Computed values

formula	symmetry	case	functional	remark	result	measured
amorphous In0.13Ge0.49Te0.38	-	-	r²SCAN+rVV10	a learned potential made the glass	material density 5.672 g/cc; Young's modulus 40.501 GPa; mean coordination number 3.413; mean nearest-neighbour bond distance 2.690 Å; per-atom formation energy 0.000 eV/atom	-
amorphous Ge0.15Se0.85	-	-	r²SCAN+rVV10	a learned potential made the glass	material density 4.24 g/cc	-
orthorhombic Hg2Cd3SeS4	Imm2, orthorhombic	-	HSE06	-	calculated electronic band gap 1.15 eV	-
CaHo2S4	Pnma	-	r2SCAN	-	shear modulus 34.7 GPa; Young's modulus 89.1 GPa; Poisson's ratio σ 0.28; D_calc 5.05 g/cc; bulk modulus 68.7 GPa; universal elastic anisotropy index 0.57	density 5.1 g/cm³ (orthorhombic)
tetragonal Ca2IrZnC	P4/mmm, tetragonal	at 10 GPa	r2SCAN	-	average volume per atom 17.9 Å³ per atom	-
SrPb2O2Cl2	C2/m	sheet, 2 layers	HISS	-	E_vac − E_CBM 2.97 eV	-
BeO	P42/mnm	+0.5% biaxial strain in the (001) plane	PET-OMAD-S+D3(BJ) (machine-learned potential)	-	lowest optical-branch frequency at the BZ center (negative for an imaginary mode) 157.8 1/cm	-
tetragonal Li2AuSn2	I41/amd, tetragonal	(101) facet, Li-terminated, with Au beneath	r2SCAN	-	E_vac − EF 3.99 eV	-